DFT results

tetragonal germanium arsenide
functional: LDA
unit cell volume (Z = 2): 78.72 Å³
volume per atom: 19.68 Å³

Ba2SrLu2O5Te (I4/mmm)
functional: MACE-MPA-0 (machine-learned potential)
unit cell volume (Z = 4): 889.4 Å³

ScCoC2 (Amm2)
functional: N12
unit cell volume (Z = 2): 80.41 Å³

Al3GaSiO8 (Cm)
functional: PBEsol
unit cell volume: 256.5 Å³
number of formula units Z: 2

Heusler Co2MnSb (Fm-3m)
functional: r2SCAN
unit cell volume: 213.1 Å³
number of atoms in the cell: 16
volume per atom: 13.32 Å³

tin sesquisulfide (R-3m)
functional: r2SCAN+rVV10
unit cell volume (hexagonal axes, Z = 3): 346.1 Å³

CuMnPtO6 (C2/c)
functional: r2SCAN+U
unit cell volume: 367.6 Å³
number of formula units Z: 4

hieratite (potassium hexafluorosilicate)
functional: SevenNet-0 (machine-learned potential)
unit cell volume (36 atoms): 565.3 Å³

Al2B3P4As (R3m)
functional: r2SCAN
unit cell volume (hexagonal axes, Z = 3): 463.3 Å³
volume per atom: 15.44 Å³

LaPtH3 (I4/mcm)
functional: r2SCAN
unit cell volume (Z = 4): 231.8 Å³
volume per atom: 11.59 Å³

Ga6SbAs5 (Cm)
functional: HSE06
unit cell volume: 581.2 Å³
number of formula units Z: 2
volume per atom: 24.22 Å³

Al7TiTa16O48 (Fmmm)
functional: r2SCAN
unit cell volume (288 atoms): 3113 Å³

Hf3B (R-3m)
functional: r2SCAN
unit cell volume (hexagonal axes): 425.3 Å³
number of atoms in the cell: 24

Al4N2PSb (Cm)
functional: r2SCAN
unit cell volume: 248.8 Å³
number of atoms in the cell: 16
volume per atom: 15.55 Å³

Al5C3N (P63mc)
functional: PET-MAD-S 1.6 (machine-learned potential)
unit cell volume: 203.7 Å³
number of atoms in the cell: 18

rock-salt silver fluoride
functional: r2SCAN
unit cell volume (Z = 4): 119.2 Å³
volume per atom: 14.90 Å³

GeSc2Se2Te2 (Imm2)
functional: r2SCAN
unit cell volume: 371.5 Å³
number of formula units Z: 2

WB3 (P-6m2)
functional: r2SCAN
unit cell volume (4 atoms): 34.92 Å³

Cs2Ag2TiTe4 (P2)
functional: PET-MAD-S 1.6 (machine-learned potential)
unit cell volume (9 atoms): 323.6 Å³

BaSrTe2 (P4/mmm)
functional: LDA
unit cell volume: 151.6 Å³
number of formula units Z: 1

TlCd(NO2)3 (R3)
functional: r2SCAN
unit cell volume (hexagonal axes, 33 atoms): 459.4 Å³

A15 Nb3Pt
functional: SevenNet-0 (machine-learned potential)
unit cell volume (8 atoms): 141.2 Å³

Ni2TaAl (Fm-3m)
functional: PBE
unit cell volume: 214.6 Å³
number of formula units Z: 4

tantalum carbide (P6_3mc)
functional: PBE
unit cell volume: 225.6 Å³
number of atoms in the cell: 16